crystal; functional; separation work [J m-2]; shortest distance across the interface [Å]; interface dipole [eV]
film of C2/c Bi2Ti4O11(100) on I4/mcm Ba3SiO5(001); r²SCAN+rVV10; 1.27; 2.05; 2.62
film of Fd-3m ZnAl2O4(110) on P-4m2 Ga2AsP(100) [zincblende (110)]; r²SCAN+rVV10; 1.24; 1.92; -0.157